DFT results

Calculations on RhY2B6 [Pbam] with r²SCAN yield a D(E_F) of 0.36 per eV per atom. Calculations on Co2Zr3 [C2/m] with r²SCAN yield a D(E_F) of 0.73 per eV per atom. With r²SCAN, we obtain for Ga6Co3Fe3Zr [P-1] a D(E_F) of 0.54 per eV per atom. With r²SCAN, we obtain for Cu2HfSc3 [P4mm] a D(E_F) of 0.96 per eV per atom. With r²SCAN, we obtain for InMg5Sc6 [Cmmm] a D(E_F) of 0.90 per eV per atom. With r²SCAN, we obtain for Sc2Co2Zn [C2/c] a D(E_F) of 0.54 per eV per atom. Calculations on CuAu2Zn [P4/mmm] with r²SCAN yield a D(E_F) of 0.26 per eV per atom. Calculations on Cu3BaSb2 [C2/m] with r²SCAN yield a D(E_F) of 0.27 per eV per atom.